We ran r2SCAN+rVV10 on Bi2S3 (space group C2/m) (remark: elastically unstable) and found that its 44 component of the elastic stiffness tensor in Voigt notation is 34.0 GPa, its 55 component of the elastic stiffness tensor in Voigt notation is 9.1 GPa, its 66 component of the elastic stiffness tensor in Voigt notation is -6.4 GPa, its 15 component of the elastic stiffness tensor in Voigt notation is -1.9 GPa, its 25 component of the elastic stiffness tensor in Voigt notation is 2.7 GPa and its 35 component of the elastic stiffness tensor in Voigt notation is -6.2 GPa.
We ran GGA-PBEsol on MoTiSiGe3 (space group C2) (-1.5% biaxial strain in the (010) plane) and found that its lowest zone-center optical phonon frequency (negative if imaginary) is 125.6 1/cm.
When InSiTe (space group R-3m) is calculated with r2SCAN+rVV10, the shear elastic modulus is 20.8 GPa, the elastic modulus is 51.3 GPa, the Poisson's ratio is 0.23, the crystallographic density D_x is 5.02 g/cm3, the K is 29.3 GPa and the universal elastic anisotropy index is 1.1.
When Na2ZnU2(C2O4)6·4H2O (space group P-1) is calculated with r2SCAN+U shifted to the HSE06 gap, the refractive index for 589 nm light polarised at an angle of 21° to the b-axis is 1.66, the refractive index at 589 nm in a direction 40° from the a axis is 1.68 and the refractive index (589 nm, 26° from c) is 1.74.
We ran r²SCAN on a pair made of In substituting for Sn and In substituting for Sn in rutile tin(IV) oxide (space group P4_2/mnm) and found that its (-1/-2) CTL above the VBM is 0.43 eV.
We ran r²SCAN on Mg2Pd3Ga9 (space group C2/c) and found that its electric field gradient V_zz at Mg is 1.27 ×10²¹ V/m², its electric field gradient asymmetry η at the magnesium nucleus is 0.92, its Mg quadrupolar coupling constant C_Q (absolute value) is 6.12 MHz and its highest-frequency Mg NQR line is 1.64 MHz.
We ran PET-OMat-S (machine-learned potential) on HfTi3V8N4 (space group I4mm) and found that its lowest zone-center optical phonon frequency (negative if imaginary) is 99.81 1/cm.
We ran r2SCAN+U on UCuTl2Br8 (space group P2/m) and found that its size of the spin moment per copper atom with spin-orbit interaction included is 0.12 μB and its size of the spin moment per uranium atom with spin-orbit interaction included is 1.29 μB.
When Mg substituting for Al in monoclinic aluminum orthoniobate is calculated with HSE06, the (+1/-1) CTL above the VBM is 0.89 eV and the (+1/-1) CTL below the CBM is 4.23 eV.
We ran r2SCAN+U+rVV10 on PdFe2KCl8 (space group C2/m) and found that its hull distance is 102 meV/atom and its crystallographic density D_x is 2.85 g/cm3.
When AlVTi2 (space group Fm-3m) is calculated with r²SCAN, the max. atomic moment is 1.95 μB, the magnetic polarization J is 0.32 T, the Fermi-level spin polarization magnitude is 30 % and the lowest energy among non-FM spin configurations, referenced to FM is 146 meV per magnetic atom.
We ran r2SCAN+rVV10 on HgK2GeTe4 (space group I-42m) and found that its volume per atom is 32.7 Å3/atom.
We ran PBEsol+DMFT on V3TaHf2N6 (space group R32) (cell parameters taken from Hf2TaNb3N6) and found that its max. long-lived d moment (PM state) is 0.251 μB, its largest equal-time local magnetic moment of any d shell is 1.758 μB and its quasiparticle mass enhancement factor m*/m_b is 1.218.
We ran r²SCAN on Pb substituting for Cu in CuKS (space group Pnma) (substituted fraction x = 1/8) and found that its net spin magnetization integrated over the cell is 1 μB and its max. atomic spin moment m_s is 0.185 μB.
When MnMgTeO6 (space group P312) is calculated with r2SCAN+U, the shear elastic modulus is 77.9 GPa, the elastic modulus is 196 GPa, the Poisson's ratio is 0.26, the crystallographic density D_x is 5.18 g/cm3, the K is 126 GPa and the universal elastic anisotropy index is 0.65.
When RuMgSb (space group Pnma) is calculated with r²SCAN, the mean Mg Bader volume is 6.5 Å3, the mean Ru Bader volume is 23.3 Å3 and the mean Sb Bader volume is 27.5 Å3.
We ran r²SCAN on NiHf2N (space group Cmcm) and found that its reflectance dip wavelength is 530 nm and its reflectance at the dip is 48 %.
When Zn2Be49Pt12HfLu3Li5 (space group Pmm2) is calculated with r²SCAN, the ΔE_f is -0.48 eV per atom.
When Cu4MgSb2 (space group P4/mmm) is calculated with r²SCAN, the volume per atom is 17.2 Å3/atom.
We ran r2SCAN+D3, from the elastic constants on PoSe2 (space group P-3m1) and found that its polycrystalline longitudinal sound velocity is 2.75 km/s, its S-wave velocity V_S of the polycrystalline aggregate is 1.59 km/s and its Debye temperature θ_D calculated from elastic constants is 161 K.
When CrY3Se6 (space group Pnnm) is calculated with r²SCAN, the m*_h,b is 0.29 m_0, the hole mass parallel to the c-axis is 0.64 m_0 and the hole effective mass along the a axis is 2.4 m_0.
We ran r²SCAN on Ag3Mg9Ba (space group C2/m) and found that its average net Bader charge per Ba atom is 0.99 e, its average net Bader charge per Mg atom is 0.82 e and its average net Bader charge per Ag atom is -2.78 e.
We ran r²SCAN on Al5Ni2Mn (space group I4/mmm) and found that its ω_p is 5.04 eV, its root-mean-square Fermi velocity is 7.49 ×10⁵ m/s, its product of electrical resistivity ρ and carrier mean free path λ is 15.3 ×10⁻¹⁶ Ω m², its minimum plasma frequency is 4.94 eV, its maximum Drude plasma frequency is 5.09 eV and its resistivity–mean free path product along the best axis is 14.2 ×10⁻¹⁶ Ω m².
When Nd(HSeO3)(SeO3)·2H2O (space group P2_12_12_1) is calculated with r2SCAN+rVV10 shifted to the HSE06 gap (remark: 4f levels left out), the direct absorption edge (α = 1 μm⁻¹) is 6.26 eV, the calculated absorption edge offset above E_g is 0.10 eV, the direct absorption edge (α = 10 μm⁻¹) is 6.31 eV, the α_direct at λ = 589 nm is 0.00 per μm and the ideal solar cell efficiency η (thickness L = 0.5 μm, direct absorption) is 0.0 %.